Simulation summary

DFT-r2SCAN run on Rb2Na(CO3)2 [R-3m] finished: daylight through a 10 nm film = 97 %, width of hyperbolic range = 0.08 eV, mean interband ε2 from 800 to 2500 nm = 0.48
DFT-r2SCAN run on orthorhombic Ba5SrZn6 [Cmmm] finished: daylight through a 10 nm film = 34 %, width of hyperbolic range = 0.00 eV, mean interband ε2 from 800 to 2500 nm = 25
DFT-r2SCAN run on monoclinic Sc3Zr2TaN6 [C2/m] finished: daylight through a 10 nm film = 78 %, width of hyperbolic range = 0.00 eV, mean interband ε2 from 800 to 2500 nm = 13
r2SCAN+rVV10 run on monoclinic SnSbSe4 [P2/m] finished: daylight through a 10 nm film = 48 %, width of hyperbolic range = 0.31 eV, mean interband ε2 from 800 to 2500 nm = 3.5
DFT-r2SCAN run on tetragonal SrMgAu [P4/nmm] finished: daylight through a 10 nm film = 36 %, width of hyperbolic range = 0.00 eV, mean interband ε2 from 800 to 2500 nm = 23
DFT-r2SCAN run on rhombohedral CaYIn4O8 [R3m] finished: daylight through a 10 nm film = 93 %, width of hyperbolic range = 0.10 eV, mean interband ε2 from 800 to 2500 nm = 0.70
DFT-r2SCAN run on monoclinic Y5MgS6 [C2/m] finished: daylight through a 10 nm film = 73 %, width of hyperbolic range = 0.00 eV, mean interband ε2 from 800 to 2500 nm = 36
r2SCAN+rVV10 run on Y6Bi2As3Te [C2/m] finished: daylight through a 10 nm film = 41 %, width of hyperbolic range = 0.00 eV, mean interband ε2 from 800 to 2500 nm = 3.9